a-Ge0.85Si0.1La0.05O1.975 by r²SCAN+rVV10 (remark: a learned potential made the glass) => harmonic phonon specific heat at 500 K 0.612 kJ/(kg K), harmonic phonon specific heat at 600 K 0.640 kJ/(kg K)
a-SiO2-P2O5-B2O3 (17.3 mol% P2O5 and 16 mol% B2O3, balance SiO2) by r²SCAN+rVV10 (remark: a learned potential made the glass; the cells have voids) => harmonic phonon specific heat at 100 K 0.277 kJ/(kg K), harmonic phonon specific heat at 150 K 0.424 kJ/(kg K), harmonic phonon specific heat at 200 K 0.552 kJ/(kg K), harmonic phonon specific heat at 250 K 0.661 kJ/(kg K), harmonic phonon specific heat at 300 K 0.754 kJ/(kg K), harmonic phonon specific heat at 400 K 0.900 kJ/(kg K)